Simulation summary

We ran PBE on SnHg2Se2Te in Immm and found that its conventional cell volume (Z = 2) is 326.8 Å³.